Simulation summary

Formula; Symmetry; Method; Theoretical band gap [eV]; lab value
vanadium pentoxide (V2O5); Cmcm; DFT-HSE06; 3.70; V2O5 (Pmmn): band gap = 2.23 eV